{"compound": "NaFeCl4", "space_group": "P2_12_12_1", "method": "r²SCAN+U+rVV10", "net magnetic moment [μB per formula unit]": 0.00}
{"compound": "TiSbO2", "space_group": "Pmc2_1", "method": "r²SCAN+U+rVV10", "net moment [μB/formula unit]": 0.00}